Computed values

Cu2Ag6In in Immm, #71 by GGA-PBEsol -> formation energy 0.04 eV atom⁻¹
Ta4C2N in R-3m, (0001) surface by r²SCAN -> E_vac − EF 5.15 eV
Cu2AuPS4 in I-42m, #121 by r2SCAN shifted to the HSE06 gap -> refractive index extrapolated to infinite wavelength 2.93, ε∞ 8.58, n(589 nm) 3.40, Δn(λ → ∞) 0.092, Δn(589 nm) 0.140, lowest photon energy with direct absorption coefficient α_dir ≥ 1 μm⁻¹ 2.03 eV
Lu2SiO5 in P21/c, Al on Si's site by r2SCAN with HSE06 band edges (remark: further charges may be stable) -> no-phonon line energy for electron trapping by the defect in charge state 0 4.86 eV, E_rel (e⁻ capture at q = 0) 1.24 eV, mean phonon energy ħω for electron capture at q = 0 64 meV, lower limit of the Huang-Rhys parameter for electron capture at q = 0 19.5, classical barrier height Eb for radiationless electron capture at defect charge 0 2.63 eV, emission peak energy for radiative electron capture in charge state 0 3.62 eV
VMn2As in Fm-3m, #225 by r²SCAN -> mean atoms-in-molecules (AIM) basin volume for V 12.2 Å3, mean atoms-in-molecules (AIM) basin volume for Mn 12.8 Å3, mean atoms-in-molecules (AIM) basin volume for As 19.4 Å3
SrGaTaO5 in C2/c, La on Sr's site by r2SCAN with HSE06 band edges (remark: further charges may be stable) -> E(+1/0) - E_VBM 4.80 eV, E_CBM - E(+1/0) 0.42 eV
Ag2Au9Sn in P4/mmm by r²SCAN -> ρλ product along the least favorable axis 12.0 ×10⁻¹⁶ Ω m²
YIrZn2 in Pnma, #62 by r²SCAN -> calculated fundamental gap including spin–orbit effects 0.00 eV
Zr6Rh7Al16 in Fm-3m by r²SCAN -> orbital-resolved DOS at EF for Zr 4d (eV⁻¹ per Zr atom) 0.97, orbital-resolved DOS at EF for Rh 4d (eV⁻¹ per Rh atom) 0.43, orbital-resolved DOS at EF for Al 3p (eV⁻¹ per Al atom) 0.25
MgIn2Te4 in Pmn2_1, #31 by r2SCAN+rVV10 -> compression modulus 27 GPa
TaFe2Ru in F-43m, #216 by r²SCAN -> density of states at the Fermi level 0.28 per eV per atom
Y2PdZn4Ga3 in P-4m2, #115 by r²SCAN -> density of states at the Fermi level 0.42 per eV per atom
Cu6AuAl2 in P-1, #2 by r²SCAN -> ε′(633 nm) -12, dielectric loss factor ε″ at 633 nm wavelength 4.5
Mg3TiTa3N8 in R-3m, #166 by r²SCAN -> unscreened Drude plasma energy 3.16 eV, minimum Drude plasma frequency over polarization directions 2.61 eV, lowest plasmon energy 1.21 eV, transparency window width above the plasmon energy 0.94 eV, percentage of solar radiation absorbed by an opaque slab 68 %, daylight transmission at 10 nm thickness 66 %
Cu4ZnAl in C2/m, #12, -1.5% biaxial strain parallel to (100) by LDA -> mean density of states in a window of roughly ±0.2 eV centred on EF 0.267 states/eV per atom
Ag2InAlO4 in P-3m1, #164, evaluated at temperature T = 300 K by r²SCAN -> κ_lat 15 W m⁻¹ K⁻¹, isotopically pure κph 15 W m⁻¹ K⁻¹, polycrystalline lattice thermal conductivity (100 nm grain size) 9.9 W m⁻¹ K⁻¹, lattice thermal diffusivity 6.0 mm²/s, isochoric heat capacity Cv 2.56 MJ/(m³ K), anharmonic phonon line width in % of frequency (heat-capacity-weighted average) 1.9
Co2PdPtNi5 in P1, #1 by HSE06 (remark: doubtful: the cells may be in different spin or electronic states, so their differences needn't come from the stated change) -> mean density of states in a window of roughly ±0.4 eV centred on EF 0.300 states/eV per atom, spin polarization ratio near the Fermi energy -33.99 %, largest local spin magnetic moment μ_spin 2.276 Bohr magnetons
Ba2MgZn4Si3 in P-4m2, #115 by r²SCAN -> reflectivity (450 nm) 52 %, reflectivity (550 nm) 51 %, reflectivity (633 nm) 51 %, reflectivity (650 nm) 51 %
KCmSiS4 in P2_1, #4 by HSE06 -> calculated smallest direct band-gap energy Eg,dir 3.87 eV, calculated fundamental gap including spin–orbit effects 3.55 eV
HP3-SiS2, evaluated at temperature T = 600 K by r²SCAN -> κ_lat 6.6 W m⁻¹ K⁻¹, isotopically pure κph 6.7 W m⁻¹ K⁻¹, polycrystalline lattice thermal conductivity (100 nm grain size) 4.8 W m⁻¹ K⁻¹, lattice thermal diffusivity 3.8 mm²/s, isochoric heat capacity Cv 1.75 MJ/(m³ K), anharmonic phonon line width in % of frequency (heat-capacity-weighted average) 1.3
Hg2Ge2P3As in C2 by GGA-PBEsol -> formation energy 0.01 eV atom⁻¹
Sr2CaSe3 in P-3m1, #164 by r2SCAN+rVV10 -> specific heat at constant volume at 298 K 0.319 J g⁻¹ K⁻¹
Ti2PtSi2 in P4/mbm, #127 by r²SCAN -> shear elastic modulus 103 GPa, Young's modulus of elasticity 261 GPa, Poisson's ratio ν 0.26, ρ 7.84 g/cc, bulk modulus B 178 GPa, universal anisotropy index A^U 0.33
MnRhZn2 in P4/mmm, #123 by RPA@PBEsol (remark: doubtful: it includes the strain energy of another functional's geometry) -> formation energy -0.29 eV atom⁻¹